Tb<sub>2</sub>YN (P-3m1, trigonal)
functional: DFT (r2SCAN)
volume of the unit cell: 96.64 Å³
number of atoms in the cell: 4

HfRuCoGa (F-43m, cubic)
functional: DFT-PBEsol
volume of the unit cell (Z = 4): 224.2 Å³
volume per atom: 14.01 Å³

GdThCN (P4/mmm, tetragonal)
functional: DFT (r2SCAN)
volume of the unit cell: 69.08 Å³
number of formula units Z: 1

WBi (Pnma, orthorhombic)
functional: r2SCAN+rVV10
volume of the unit cell: 177.0 Å³
number of formula units Z: 4